First-principles data

We ran r2SCAN meta-GGA on rhombohedral Au₃Rh₃La₈N (space group No. 166) and found that its energy above hull is 83 meV/atom, its cohesive energy is 5.01 eV/atom, its states at Fermi level is 0.55 per eV per atom, its unenhanced Sommerfeld coefficient is 19.4 mJ/(mol K²), its density is 7.85 g/cm³ and its formation energy with spin-orbit coupling is -0.827 eV/atom.
We ran r2SCAN meta-GGA on orthorhombic BiLuO₃ (space group No. 62) and found that its isochoric heat capacity (50 K) is 27.5 J/(mol K), its isochoric heat capacity (100 K) is 56.5 J/(mol K), its isochoric heat capacity (200 K) is 90.5 J/(mol K), its isochoric heat capacity (298 K) is 106.0 J/(mol K), its isochoric heat capacity (600 K) is 119.5 J/(mol K) and its isochoric heat capacity (1000 K) is 122.5 J/(mol K).
When trigonal Eu₂O₃H₂ (space group No. 164) is calculated with r2SCAN+rVV10, the energy above hull is 98 meV/atom, the cohesive energy is 4.81 eV/atom, the states at Fermi level is 0.17 per eV per atom, the unenhanced Sommerfeld coefficient is 2.73 mJ/(mol K²) and the density is 6.25 g/cm³.
We ran r2SCAN meta-GGA on monoclinic Zn₂CdLiF₈ (space group No. 12) and found that its energy above hull is 34 meV/atom, its cohesive energy is 3.47 eV/atom, its states at Fermi level is 0.34 per eV per atom, its unenhanced Sommerfeld coefficient is 9.7 mJ/(mol K²) and its density is 4.66 g/cm³.
We ran r2SCAN, harmonic, at constant volume on α-V₂Zn₃O₈ and found that its harmonic heat capacity at 298 K by r2SCAN is 244 J/(mol K).
We ran r2SCAN, harmonic, at constant volume on tetragonal AgPd₁₄Sb (space group No. 139) and found that its harmonic heat capacity at 298 K by r2SCAN is 384 J/(mol K).
We ran PBEsol+DMFT on orthorhombic Ni₂LaPC (space group No. 63) and found that its electronic heat capacity coefficient γ is 12.160 mJ/(mol K²).
We ran PBEsol+DMFT on trigonal Cr₂TiO₆ (space group No. 162) and found that its electronic heat capacity coefficient γ is 86.265 mJ/(mol K²).
We ran r2SCAN meta-GGA on Cu₅Sn₄ with bismuth occupying 2 out of 12 tin sites and found that its volume change on forming from the elements is -7.19 %, its heat of formation is 0.00390 eV/atom and its energy above competing phases is 0.042 eV/atom.
When MgNiO2 (space group I41/amd) is calculated with r2SCAN+U, the vibrational entropy (50 K) is 1.2 J/(mol K), the vibrational entropy (100 K) is 8.8 J/(mol K), the vibrational entropy (200 K) is 36.4 J/(mol K), the vibrational entropy (298 K) is 63.6 J/(mol K), the vibrational entropy (600 K) is 123.6 J/(mol K) and the vibrational entropy (1000 K) is 172.4 J/(mol K).
When tetragonal GaPt₂MgCa (space group No. 119) is calculated with r2SCAN meta-GGA, the energy above hull is 50 meV/atom, the cohesive energy is 4.51 eV/atom, the states at Fermi level is 0.36 per eV per atom, the unenhanced Sommerfeld coefficient is 4.20 mJ/(mol K²), the density is 8.97 g/cm³ and the formation energy with spin-orbit coupling is -0.879 eV/atom.
We ran r2SCAN meta-GGA on tetragonal Sn₂MnHf₅ (space group No. 140) and found that its energy above hull is 0.0 meV/atom, its cohesive energy is 5.54 eV/atom, its states at Fermi level is 0.59 per eV per atom, its unenhanced Sommerfeld coefficient is 11.04 mJ/(mol K²), its density is 11.75 g/cm³ and its formation energy with spin-orbit coupling is -0.344 eV/atom.
We ran r2SCAN meta-GGA on monoclinic PtP₂O₇ (space group No. 14) and found that its vibrational entropy (50 K) is 9 J/(mol K), its vibrational entropy (100 K) is 34 J/(mol K), its vibrational entropy (200 K) is 92 J/(mol K), its vibrational entropy (298 K) is 146 J/(mol K), its vibrational entropy (600 K) is 275 J/(mol K) and its vibrational entropy (1000 K) is 389 J/(mol K).
We ran r2SCAN meta-GGA on YMg9Zn2 (space group I41/amd) and found that its energy above hull is 59 meV/atom, its cohesive energy is 1.93 eV/atom, its states at Fermi level is 0.39 per eV per atom, its unenhanced Sommerfeld coefficient is 11.2 mJ/(mol K²) and its density is 2.79 g/cm³.
When orthorhombic Ga₂Pt₂Ca₃ (space group No. 57) is calculated with r2SCAN meta-GGA, the energy above hull is 0.0 meV/atom, the cohesive energy is 4.26 eV/atom, the states at Fermi level is 0.37 per eV per atom, the unenhanced Sommerfeld coefficient is 6.02 mJ/(mol K²), the density is 6.90 g/cm³ and the formation energy with spin-orbit coupling is -0.917 eV/atom.
When tetragonal GaCu₂Hf₂ (space group No. 127) is calculated with r2SCAN meta-GGA, the energy above hull is 46 meV/atom, the cohesive energy is 4.98 eV/atom, the states at Fermi level is 0.49 per eV per atom, the unenhanced Sommerfeld coefficient is 5.80 mJ/(mol K²), the density is 11.22 g/cm³ and the formation energy with spin-orbit coupling is -0.312 eV/atom.
When the (010) face of monoclinic MoTaN (space group No. 8) (t_film = 4.4 Å) is calculated with PBEsol+DMFT, the electronic heat capacity coefficient γ is 3.657 mJ/(mol K²).
We ran r2SCAN meta-GGA on monoclinic RuBi₂CaO₈ (space group No. 10) and found that its energy above hull is 94 meV/atom, its cohesive energy is 4.35 eV/atom, its states at Fermi level is 0.03 per eV per atom, its unenhanced Sommerfeld coefficient is 0.8 mJ/(mol K²), its density is 7.09 g/cm³ and its formation energy with spin-orbit coupling is -1.297 eV/atom.
We ran r2SCAN meta-GGA on hexagonal Ni₆BP₂ (space group No. 189) and found that its energy above hull is 0.0 meV/atom, its cohesive energy is 5.01 eV/atom, its states at Fermi level is 0.22 per eV per atom, its unenhanced Sommerfeld coefficient is 4.59 mJ/(mol K²) and its density is 7.86 g/cm³.
We ran r2SCAN+rVV10 on orthorhombic InYBa₂Se₅ (space group No. 36) and found that its vibrational entropy (50 K) is 57.6 J/(mol K), its vibrational entropy (100 K) is 153.9 J/(mol K), its vibrational entropy (200 K) is 288.9 J/(mol K), its vibrational entropy (298 K) is 373.5 J/(mol K), its vibrational entropy (600 K) is 528.3 J/(mol K) and its vibrational entropy (1000 K) is 642.6 J/(mol K).
When tetragonal Ni₁₅Mn₄Hf (space group No. 123) is calculated with r2SCAN meta-GGA, the energy above hull is 19 meV/atom, the cohesive energy is 4.70 eV/atom, the states at Fermi level is 0.41 per eV per atom, the unenhanced Sommerfeld coefficient is 19.4 mJ/(mol K²), the density is 9.25 g/cm³ and the formation energy with spin-orbit coupling is -0.244 eV/atom.
We ran r2SCAN meta-GGA on tetragonal AgCuPd₄ (space group No. 123) and found that its energy above hull is 7 meV/atom, its cohesive energy is 3.92 eV/atom, its states at Fermi level is 0.89 per eV per atom, its unenhanced Sommerfeld coefficient is 12.54 mJ/(mol K²) and its density is 11.23 g/cm³.
We ran r2SCAN meta-GGA on cubic NiFe₄Mo (space group No. 216) and found that its energy above hull is 235 meV/atom, its cohesive energy is 4.64 eV/atom, its states at Fermi level is 0.79 per eV per atom, its unenhanced Sommerfeld coefficient is 11.22 mJ/(mol K²) and its density is 8.67 g/cm³.
We ran r2SCAN meta-GGA on hexagonal In₂Pt₄YLa (space group No. 187) and found that its energy above hull is 10 meV/atom, its cohesive energy is 5.49 eV/atom, its states at Fermi level is 0.49 per eV per atom, its unenhanced Sommerfeld coefficient is 9.20 mJ/(mol K²), its density is 12.17 g/cm³ and its formation energy with spin-orbit coupling is -1.005 eV/atom.